Crystal & Symmetry & Method & Result \\
\hline
ordered Zr0.5Ti0.5CuGe2 & P4mm & DFT-r2SCAN & hull distance 15 meV per atom; cohesive energy of the solid 4.63 eV per atom; density of states at the Fermi energy 0.44 per eV per atom; unenhanced Sommerfeld coefficient γ 4.16 mJ/(mol K²); calculated density 7.37 g/cm^3 \\
W6NiGa & Pm-3 & PBEsol+DMFT & electronic specific heat coefficient 11.784 mJ/(mol K²) \\
Ni1 Pd2 Tl1 & P4/mmm & PBEsol+DMFT & electronic specific heat coefficient 69.56 mJ/(mol K²) \\
Sc2 Te4 Y1 & Cmcm & r²SCAN+rVV10 & hull distance 57 meV per atom; cohesive energy of the solid 4.73 eV per atom; density of states at the Fermi energy 0.54 per eV per atom; unenhanced Sommerfeld coefficient γ 8.89 mJ/(mol K²); calculated density 5.66 g/cm^3; formation energy per atom including spin-orbit coupling -1.466 eV per atom \\
Ca1 Ge2 Ni2 & I4/mmm & PBEsol+DMFT & electronic specific heat coefficient 8.245 mJ/(mol K²) \\
In1 Te2 & Pmma & PET-MAD, harmonic, at constant volume, on a structure that the potential relaxed and DFT didn't & harmonic vibrational heat capacity at T = 298 K using a machine-learning force field (MLFF) 72.9 J/(mol K) \\
O12 Pd1 Sr4 Ti3 & P-1 & DFT-r2SCAN & vibrational entropy at 50 K 28 J/(mol K); vibrational entropy at 100 K 110 J/(mol K); vibrational entropy at 200 K 286 J/(mol K); vibrational entropy at 298 K 432 J/(mol K); vibrational entropy at 600 K 740 J/(mol K); vibrational entropy at 1000 K 984 J/(mol K) \\
Eu5 S12 Zr3 & P-62m & DFT-r2SCAN & hull distance 0.0 meV per atom; cohesive energy of the solid 5.30 eV per atom; density of states at the Fermi energy 0.94 per eV per atom; unenhanced Sommerfeld coefficient γ 44.2 mJ/(mol K²); calculated density 5.06 g/cm^3 \\